Simulation summary

Q: What does SevenNet-0 (machine-learned potential) give for CaLaRh2 (space group Fm-3m)?
A: The unit cell volume is 348.1 Å³ and the number of atoms in the cell is 16.